Computed values

Crystal  Space group  System  Functional  Remark  Result
amorphous In56Ga24Zn20 oxide  -  -  r2SCAN+rVV10  a learned potential made the glass  Cahill-Watson-Pohl minimum thermal conductivity at T = 300 K 0.90 W/m·K; high-T Cahill-Watson-Pohl minimum thermal conductivity 1.0 W/m·K; P-wave velocity V_P 4.95 km/s; v_T 2.49 km/s
W2Si3O12  P321  (0001) surface  DFT-r2SCAN  -  specific surface energy 0.69 J/m²